According to DFT-r2SCAN, cubic YRuIn3 (space group Pm-3m, cubic) has a plasma frequency of 3.23 eV, a rms Fermi velocity of 5.47 ×10⁵ m/s and a resistivity times mean free path of 26.9 ×10⁻¹⁶ Ω m².